r²SCAN+rVV10 predicts that Ca6Te5Se in No. 12 has a distance between the nearest calcium and selenium atoms of 3.04 angstrom and a distance between the nearest calcium and tellurium atoms of 3.13 angstrom.

r²SCAN gives Sc2ZnS in No. 63 a distance between the nearest scandium and sulfur atoms of 2.52 angstrom and a shortest Zn–Zn bond length of 2.55 angstrom.

r²SCAN+rVV10 gives KAs4O6Cl in P6/mmm a distance between the nearest arsenic and oxygen atoms of 1.80 angstrom, a distance between the nearest potassium and oxygen atoms of 3.06 angstrom and a distance between the nearest arsenic and chlorine atoms of 3.52 angstrom.

r²SCAN+U gives CuMn4O8 in No. 12 a distance between the nearest manganese and oxygen atoms of 1.87 angstrom and a distance between the nearest copper and oxygen atoms of 1.98 angstrom.